We ran GGA-PBEsol on Sc₃Zr (#25) and found that its B0 is 67 GPa.
When AcLuS₃ (#63) is calculated with GGA-PBEsol, the B0 is 77 GPa.